Simulation summary

* Sb4SSeTe4, 2D form, uniaxial Δa/a0 = -2%, with a the shortest lattice vector: r²SCAN average electron effective mass 0.18 m0
* PbCdF4 [P4/mmm], at 5 GPa: mBEEF average electron effective mass 0.50 m0